DFT results

r2SCAN+rVV10 predicts that monoclinic CuGeS<sub>3</sub> (space group P2<sub>1</sub>/m) has a mean phonon frequency ⟨ω⟩ for Cu atoms of 150 1/cm, a mean phonon frequency ⟨ω⟩ for Ge atoms of 202 1/cm and a mean phonon frequency ⟨ω⟩ for S atoms of 248 1/cm.
r2SCAN+rVV10 predicts that monoclinic C<sub>2</sub>H<sub>20</sub>GaNO<sub>14</sub>S<sub>2</sub> (space group P2<sub>1</sub>) has an absolute value of the nuclear quadrupole coupling constant of gallium of 4.49 MHz and a frequency of the uppermost Ga NQR line of 2.28 MHz.
HSE06 hybrid DFT gives orthorhombic GaScO<sub>3</sub> (space group Pnma) a calculated minimum direct band gap of 6.22 eV and a calculated band gap including spin-orbit coupling of 6.22 eV.
r2SCAN+rVV10 gives a film of Y<sub>5</sub>Si<sub>3</sub>(0001) on hexagonal CdS(0001)A (remark: this method failed a lab check: work of separation) an ideal work of separation of 2.37 J/m2.
r2SCAN with HSE06 band edges predicts that O<sub>P</sub> in tetragonal MgGeP<sub>2</sub> (space group I-42d) has a zero-phonon line for hole capture in charge state -1 of 1.24 eV, a relaxation energy for hole capture in charge state -1 of 0.45 eV, a mean phonon energy ħω for hole capture at q = -1 of 29 meV, a lower limit of the Huang-Rhys parameter for hole capture at q = -1 of 15.8, a classical nonradiative hole-trapping barrier (defect charge -1 before capture) of 0.34 eV and a PL band maximum ħω_max for radiative capture of a VBM hole in charge state -1 of 0.79 eV.
r2SCAN meta-GGA predicts that orthorhombic CrScC<sub>2</sub> (space group Pmmn) has a calculated band gap of 0.0 eV.
r2SCAN with spin–orbit coupling predicts that rhombohedral Bi<sub>3</sub>Fe<sub>2</sub> (space group R-3c) has an orbital moment μ<sub>L</sub> of Fe for spins parallel to the c axis of 0.197 μ_B and a Fe orbital magnetic moment (spin quantization axis along a) of 0.169 μ_B.
r2SCAN meta-GGA gives the (11-22) hexagonal Co<sub>5</sub>MnGe<sub>3</sub> surface (space group P6<sub>3</sub>/mcm) a surface energy of 1.4 J/m2.
r2SCAN+rVV10 predicts that a film of Cr(100) on 6H SiC(10-10) has a shortest interatomic distance across the interface of 2.06 Å.
r2SCAN meta-GGA predicts that tetragonal Cu<sub>2</sub>La<sub>2</sub>Ba<sub>4</sub>O<sub>9</sub> (space group P-4n2) has an E above hull of 0.0 meV/atom, a cohesive energy E<sub>c</sub> of 5.54 eV/atom and a ρ of 6.44 g/cc.
r2SCAN meta-GGA gives osmium-189 Mössbauer spectra of monoclinic OsLa<sub>2</sub>KO<sub>6</sub> (space group P2<sub>1</sub>/c) an Os Mössbauer isomer shift with respect to the ¹⁸⁹Ir source of -0.07 mm/s.
r2SCANh predicts that cubic Ru<sub>2</sub>Ag<sub>2</sub>O<sub>7</sub> (space group Fd-3m) has a ΔE<sub>f</sub> of -0.7 eV/atom.